Computed values

r2SCAN meta-GGA predicts that Al3GaCa3 (C2/m, #12) has a bare Drude plasma energy of 2.82 eV, a lowest of the three principal unscreened plasma energies of 2.20 eV, a lowest plasmon energy of 12.10 eV, a plasmonic figure of merit −ε′/ε″ at 633 nm of 0.00, a solar absorptance of an opaque sample of 43 % and a luminous transmittance T_lum for a 10 nm thin film of 24 %.
r2SCAN meta-GGA gives Co2MoNb3 (Fmm2, #42) a bare Drude plasma energy of 3.35 eV, a lowest of the three principal unscreened plasma energies of 3.19 eV, a lowest plasmon energy of 10.43 eV, a plasmonic figure of merit −ε′/ε″ at 633 nm of 0.13, a solar absorptance of an opaque sample of 35 % and a luminous transmittance T_lum for a 10 nm thin film of 14 %.